Simulation summary

Formula, Symmetry, Theory, Result, expt.
Sr2CoTiO6, P4/mmm, r²SCAN+U, unscreened free-carrier plasma energy ħω_p 2.20 eV; α_s (opaque sample) 73 %; daylight transmittance of a 10 nm film 54 %; width of the photon-energy range with hyperbolic dispersion 0.00 eV; mean interband ε″ (800–2500 nm) 3.5, -
Sr₂Ag₃Sn₆ intermetallic, "P6̄2m, #189", r²SCAN, unscreened free-carrier plasma energy ħω_p 3.40 eV; lowest of the three principal unscreened plasma energies 2.89 eV; ħω of the lowest plasmon 11.87 eV; LSPR quality factor −ε′/ε″ (λ = 633 nm) 0.36; α_s (opaque sample) 37 %; daylight transmittance of a 10 nm film 22 %, -
Fe2CoSn3, Cmmm, r²SCAN, unscreened free-carrier plasma energy ħω_p 5.21 eV; lowest of the three principal unscreened plasma energies 4.78 eV; ħω of the lowest plasmon 15.58 eV; LSPR quality factor −ε′/ε″ (λ = 633 nm) 0.38; α_s (opaque sample) 38 %; daylight transmittance of a 10 nm film 32 %, -
Ta, Pm-3n, r²SCAN, unscreened free-carrier plasma energy ħω_p 2.55 eV; ħω of the lowest plasmon 21.75 eV; LSPR quality factor −ε′/ε″ (λ = 633 nm) 0.21; α_s (opaque sample) 37 %; daylight transmittance of a 10 nm film 20 %; mean interband ε″ (800–2500 nm) 62, Ta (Im-3m): plasma energy = 6.2 eV